{"compound": "rhombohedral SrLaAsTe", "space_group": "R3m", "method": "r2SCAN+rVV10", "basal-plane hole effective mass [mₑ]": 0.63, "hole effective mass along [001] [mₑ]": 0.70}
{"compound": "monoclinic CuC4ONH7Cl", "space_group": "C2/m", "method": "r2SCAN+rVV10", "hole effective mass along [001] [mₑ]": 2.7}
{"compound": "Pr2OCl3", "space_group": "C2/m", "method": "r2SCAN+rVV10", "hole effective mass along [001] [mₑ]": 16, "m_h* along b [mₑ]": 40}
{"compound": "rhombohedral La2MgSiO6", "space_group": "R-3", "method": "r²SCAN", "basal-plane hole effective mass [mₑ]": 2.1, "hole effective mass along [001] [mₑ]": 1.8}
{"compound": "triclinic magnesium pyrosulfate (MgS2O7)", "space_group": "P-1", "method": "r²SCAN", "hole eff. mass (a direction) [mₑ]": 5.7}
{"compound": "Ra2CdB6O12", "space_group": "R-3", "method": "r²SCAN", "basal-plane hole effective mass [mₑ]": 2.5, "hole effective mass along [001] [mₑ]": 10}
{"compound": "monoclinic yttrium molybdenum oxide Y2Mo4O15", "space_group": "P21/c", "method": "r²SCAN", "hole eff. mass (a direction) [mₑ]": 6.4, "m_h* along b [mₑ]": 14, "out-of-plane hole effective mass (⊥ ab) [mₑ]": 37}
{"compound": "monoclinic cesium samarium fluoride Cs3SmF6", "space_group": "C2/m", "method": "r²SCAN", "hole effective mass at 5° from the normal to the bc plane [mₑ]": 2.4, "m_h* along b [mₑ]": 21, "m_h at 5° to [001] [mₑ]": 24}
{"compound": "C4H7NO5", "space_group": "P212121", "method": "r2SCAN+rVV10", "m_h* along b [mₑ]": 7.2, "hole eff. mass (a direction) [mₑ]": 13, "hole effective mass along [001] [mₑ]": 29}
{"compound": "C19H19FeN", "space_group": "P21", "method": "r2SCAN+rVV10", "m_h* along b [mₑ]": 25}
{"compound": "triclinic C32H32N2", "space_group": "P-1", "method": "r2SCAN+rVV10", "effective mass of holes at 9° to the b-axis [mₑ]": 2.9, "hole effective mass at 9° from the normal to the ab plane [mₑ]": 17}
{"compound": "triclinic C5H22B11NSn", "space_group": "P-1", "method": "r2SCAN+rVV10", "m_h* (24° from a) [mₑ]": 15, "effective mass of holes at an angle of 11° to [11−1] [mₑ]": 29, "effective mass of holes at an angle of 20° to [1−1−1] [mₑ]": 38}
{"compound": "CsPaAs2", "space_group": "R-3m", "method": "r2SCAN+rVV10", "basal-plane hole effective mass [mₑ]": 1.1, "hole effective mass along [001] [mₑ]": 2.3}
{"compound": "monoclinic strontium zinc bismuth phosphide Sr2ZnBiP", "space_group": "P21/m", "method": "r2SCAN+rVV10", "m_h* along b [mₑ]": 0.060, "m_h at 6° to [001] [mₑ]": 0.65, "hole effective mass at 6° from the normal to the bc plane [mₑ]": 0.84}
{"compound": "monoclinic Ac5As2O10Cl", "space_group": "C2/m", "method": "r²SCAN", "m_h at 2° to [001] [mₑ]": 3.1, "m_h* along b [mₑ]": 9.6, "hole effective mass at 2° from the normal to the bc plane [mₑ]": 12}
{"compound": "Cs2Pt(CO3)2", "space_group": "C2/m", "method": "r²SCAN", "m_h* along b [mₑ]": 1.1}